DFT results

Crystal & Symmetry & Case & Functional & Result \\
\hline
V₃GaC & Cmcm, no. 63 & - & r²SCAN & unscreened plasma energy of the conduction electrons 2.74 eV; minimum unscreened plasma energy over polarizations 2.18 eV; solar absorptivity of the opaque material 43 %; daylight transmission at 10 nm thickness 22 %; avg. Im ε_inter for λ from 800 to 2500 nm 42 \\
BaCaSn₂O₆ & Pmn2₁, no. 31 & - & r²SCAN shifted to the HSE06 gap & long-wavelength index of refraction 1.97; ion-clamped dielectric constant 3.88; n(589 nm) 2.02; long-wavelength birefringence 0.008; birefringence at 589 nm 0.008; V-number 28 \\
CoNi₂Te₂ & Ibam, no. 72 & (010) surface, 10.4 Å slab & PBEsol+DMFT & maximum PM-phase persistent d-shell moment 0.223 μB; max. d-shell μ_inst 1.426 μB; quasiparticle mass enhancement 1/Z 1.601 \\
V2IrB2 & Pnnm & - & r²SCAN & mass density 10.37 g/cm3; energy relative to competing phases 50 meV/atom; cohesive energy E_c 6.52 eV atom⁻¹; electronic density of states at the Fermi level N(E_F) 0.50 per eV per atom \\
Nb₄N₅ & I4/m, no. 87 & - & r²SCAN & orbital-resolved DOS at E_F for Nb 4d (eV⁻¹ per Nb atom) 0.33; orbital-resolved DOS at E_F for N 2p (eV⁻¹ per N atom) 0.084 \\
Sr₂ZnO₂I₂ & I4/mmm, no. 139 & ultrathin sheet, layer count 1 & r²SCAN+D3(BJ) & cleaving energy 0.27 J m⁻² \\
Sc₂GeSe & R-3m, no. 166 & - & r²SCAN & direction-averaged coefficient of linear thermal expansion (CLTE) at 300 K 11.8 ppm/K; linear thermal expansivity α averaged over the range 300–1000 K 12.3 ppm/K; fully quasi-harmonic thermal expansion coefficient at 300 K 12.5 ppm/K; electronic contribution to the thermal expansion coefficient -0.1 ppm/K; Grüneisen parameter γ at 300 K 1.49; thermal pressure coefficient at 300 K 2.8 MPa/K \\
P-4m2 InGaAs2(100) [zincblende (110)] on C2/m As2Te3(201) & - & - & r²SCAN+rVV10 & work of separation W_sep 0.31 J m⁻²; shortest interatomic distance across the interface 3.00 angstrom; interface dipole 0.36 eV \\
WTe₂ & P-6m2, no. 187 & ultrathin sheet, 2L & rev-vdW-DF2 & cleaving energy 0.28 J m⁻² \\
Ba₂Bi₂O₂Te₃ & C2/m, no. 12 & - & r²SCAN+rVV10 & K_0 37 GPa \\
NiV₂S₄ & P-3m1, no. 164 & - & r²SCAN+U+rVV10 & net magnetic moment μ 0.00 Bohr magnetons per atom \\
HgGaAlTeS₂Se & P1, no. 1 & - & r²SCAN & total (electronic + ionic) dielectric constant 12.2 \\
FrRbS & Pnma, no. 62 & - & rev-vdW-DF2 & calculated minimum direct energy gap 1.77 eV \\
Lu2PdAg & P4/mmm & - & HSE & near-Fermi-level density of states (DOS, window half-width ≈ 0.2 eV) 0.441 states/eV per atom \\
Pb₂HfNbO₆ & P4/mmm, no. 123 & - & MACE-MPA-0 (machine-learned potential) & E_form -2.39 eV atom⁻¹ \\
MgZrIr₄Zn₂ & P4/mmm, no. 123 & - & r²SCAN & density of states at the Fermi level with spin-orbit coupling 0.34 per eV per atom; cohesive energy E_c including the spin-orbit interaction 4.97 eV atom⁻¹ \\
Ca₅Ta₄O₁₅ & P-3c1, no. 165 & at 600 kelvin & r²SCAN & ω at 50% κ_ph accumulation 54 cm⁻¹; ω at 90% κ_ph accumulation 245 cm⁻¹ \\
Ag₂CdSiSe₂S₂ & C2, no. 5 & Li incorporated on the Cd sublattice (Li_Cd), in the growth regime where the defect forms most readily & r²SCAN with HSE06 band edges & formation energy at the VBM for charge state 0 0.82 eV; formation energy at the VBM for charge state -1 0.97 eV \\
RuIrGa₂ & P4/mmm, no. 123 & - & r²SCAN & zz component of the Ru electric-field-gradient tensor in its principal axis system 2.42 ×10²¹ V/m²; quadrupole asymmetry parameter for ruthenium 0.00; magnitude of the Ru quadrupole coupling constant 26.9 MHz; maximum ruthenium nuclear quadrupole resonance (NQR) frequency 8.08 MHz; zz component of the Ga electric-field-gradient tensor in its principal axis system 0.21 ×10²¹ V/m²; quadrupole asymmetry parameter for gallium 0.00 \\
Ca₂NF & Fd-3m, no. 227 & - & r²SCAN & zz component of the Ca electric-field-gradient tensor in its principal axis system 2.81 ×10²¹ V/m²; quadrupole asymmetry parameter for calcium 0.00; magnitude of the Ca quadrupole coupling constant 2.78 MHz; maximum calcium nuclear quadrupole resonance (NQR) frequency 0.595 MHz; zz component of the N electric-field-gradient tensor in its principal axis system -1.10 ×10²¹ V/m²; quadrupole asymmetry parameter for nitrogen 0.00 \\
La2Rh3Ni & R-3m & - & mBEEF & atomic volume 17.7 Å³ per atom \\
Cu2GaAlSe4 & I-42m & F on Se's site, in the growth that favours it most & r²SCAN with HSE06 band edges & formation energy at the VBM for charge state +1 1.51 eV; formation energy at the VBM for charge state 0 2.35 eV; formation energy at the VBM for charge state -1 3.32 eV \\
Ga₂GeSb & I-42d, no. 122 & - & HSE & calculated band gap 0.00 eV \\
InGa₂Al₃Sb₆ & R3, no. 146 & - & GGA-PBEsol & elastic constant C33 105.8 GPa; elastic constant C44 21.91 GPa; ν_H 0.273; empirical Vickers hardness estimate 4.133 GPa; polycrystalline longitudinal elastic wave velocity v_l 4.209 km s⁻¹; aggregate shear-wave velocity V_S 2.353 km s⁻¹ \\